{"compound": "Sr2Pd4Bi3As", "space_group": "#115", "method": "DFT-r2SCAN", "magnitude of the As quadrupole coupling constant [MHz]": 66.4, "position of the highest-frequency peak in the arsenic NQR spectrum [MHz]": 33.2}
{"compound": "Nb6Cr5Ni", "space_group": "#71", "method": "DFT-r2SCAN", "bulk modulus K [GPa]": 211}
{"compound": "Fr3BrF2", "space_group": "Immm", "method": "r2SCAN+rVV10", "atomic volume [Å³ per atom]": 36.3}
{"compound": "CaMg4Cu2", "space_group": "P42/mnm", "method": "DFT-r2SCAN", "intraband plasma frequency [eV]": 5.32, "root-mean-square Fermi velocity [×10⁵ m/s]": 7.71, "electrical resistivity times electron MFP [×10⁻¹⁶ Ω m²]": 14.1, "lowest plasma frequency ω_p [eV]": 4.87, "plasma frequency along the direction where it is highest [eV]": 6.11, "best-axis ρλ [×10⁻¹⁶ Ω m²]": 11.3}
{"compound": "La5Co2Ni", "space_group": "#140", "method": "DFT-r2SCAN", "total magnetic moment per atom [μB per atom]": 0.00}
{"compound": "TiSnO4", "space_group": "#113", "method": "DFT-r2SCAN", "self-trapping energy of the hole polaron [eV]": 0.278, "ε_STH − ε_VBM [eV]": 1.28}
{"compound": "triiron aluminide", "space_group": "#10", "method": "DFT-r2SCAN", "aluminum electric field gradient (V_zz) [×10²¹ V/m²]": 1.07, "η of the EFG at Al": 0.35, "magnitude of the Al quadrupole coupling constant [MHz]": 3.80, "position of the highest-frequency peak in the aluminum NQR spectrum [MHz]": 1.11}
{"compound": "Rb2PuCl5", "space_group": "Pnma", "system": "(100) surface, ending in Cl over Cl and 2 Rb, from the bulk band edges", "method": "r2SCAN+rVV10", "surface EA [eV]": 3.61}
{"compound": "Sr3Al5", "space_group": "P63/mmc", "system": "interstitial N", "method": "DFT-r2SCAN", "total magnetic moment of the cell with one extra N atom relative to the pristine cell [μ_B]": 0.00}
{"compound": "CaZn9Si2", "space_group": "I41/amd", "method": "isotropic Eliashberg theory in PBEsol", "T_c (isotropic Migdal–Eliashberg) [K]": 2.9}
{"compound": "Rb3Sr2US6", "space_group": "#12", "method": "r2SCAN+rVV10", "U–S nearest-neighbor distance [Å]": 2.66, "Sr–S nearest-neighbor distance [Å]": 2.98, "Rb–S nearest-neighbor distance [Å]": 3.26}
{"compound": "TaNbIn", "space_group": "#107", "method": "DFT-r2SCAN", "atomic volume [Å³ per atom]": 19.2}
{"compound": "Na2BaSi2O6", "space_group": "#4", "method": "DFT-r2SCAN", "remark": "without LO-TO splitting", "ω_max(Γ) [cm⁻¹]": 1057}
{"compound": "Ca2Mg3Cu2Ga", "space_group": "#8", "method": "DFT-r2SCAN", "elastic stiffness C11 [GPa]": 55.2, "elastic stiffness C12 [GPa]": 33.6, "elastic stiffness C13 [GPa]": 31.9, "elastic stiffness C22 [GPa]": 86.8, "elastic stiffness C23 [GPa]": 31.9, "elastic stiffness C33 [GPa]": 50.0}
{"compound": "Hg6SSe2Te3", "space_group": "#1", "system": "neutral point defect Se_Te (site 1 of 3), 36-atom cell, chemical potentials of the pure elements", "method": "TM", "remark": "doubtful: it includes the strain energy of another functional's geometry", "formation energy [eV]": -0.17}
{"compound": "CoPdCu", "space_group": "P4/nmm", "method": "DFT-r2SCAN", "density of states at the Fermi energy [per eV per atom]": 0.68}